Task: estimate the DFT (PBEsol) result for NiPdW$_{2}$ in Pmmm, no. 47.
Answer: unit cell volume 55.96 Å³, number of formula units Z 1 and volume per atom 13.99 Å³

Q: What does hybrid DFT (HSE06) give for cadmium indate in P$\bar{4}$2m, no. 111?
A: The unit cell volume is 122.7 Å³ and the number of formula units Z is 1.

Q: What does DFT (PBEsol) give for Ta$_{3}$W$_{2}$ in Fmmm, no. 69?
A: The cell volume (20 atoms) is 335.3 Å³.

Q: What does DFT (PBE) give for Al$_{2}$As$_{3}$Ga in P3m1, no. 156?
A: The unit cell volume is 142.3 Å³ and the number of atoms in the cell is 6.

Task: estimate the SCAN result for Rh$_{3}$Te$_{2}$ in R32, no. 155.
Answer: unit cell volume (hexagonal axes, Z = 3) 294.2 Å³

Q: What does DFT (PBEsol) give for Ir2SbAsSe2 in P21?
A: The unit-cell volume is 223.4 Å³ and the number of atoms in the cell is 12.

Q: What does DFT (r2SCAN) give for InPt$_{2}$ScZr in P4$_{2}$/mnm, no. 136?
A: The unit-cell volume is 385.0 Å³ and the number of formula units Z is 4.

Q: What does PET-OMAD-S (machine-learned potential) give for CuAl2-type NiZr$_{2}$?
A: The unit cell volume is 212.1 Å³ and the number of formula units Z is 4.